Compound  Symmetry  Theory  Result
Ga2InNAs2  Imm2  PET-OMAD-S (machine-learned potential)  volume of the conventional unit cell 238.1 Å³; number of atoms in the cell 12
MgHf4InN2  P-6m2  r2SCAN meta-GGA  volume of the conventional unit cell 135.8 Å³; number of formula units Z 1; volume per atom 16.98 Å³
Sr2IrO2S2  I4/mmm  DFT (PBEsol)  volume of the conventional unit cell (14 atoms) 240.2 Å³
KBF4  P213  r2SCAN meta-GGA  volume of the conventional unit cell (24 atoms) 329.8 Å³